PET-OMat-S (machine-learned potential) run on V3Co6Zn2Ga in Immm finished: transverse acoustic velocity vT in polycrystalline form = 2.876 km s⁻¹, θD from elastic constants = 422.6 K
DFT-PBEsol run on TaPdNi2Ge2 in P4mm finished: transverse acoustic velocity vT in polycrystalline form = 2.289 km s⁻¹, θD from elastic constants = 320.3 K
MACE-MPA-0 (machine-learned potential) run on Ag2RhIr3Ca4 in No. 8 finished: transverse acoustic velocity vT in polycrystalline form = 1.817 km s⁻¹, θD from elastic constants = 217.6 K
SOGGA run on VRbOBr2Cl2 in No. 5 finished: transverse acoustic velocity vT in polycrystalline form = 1.073 km s⁻¹, θD from elastic constants = 118.3 K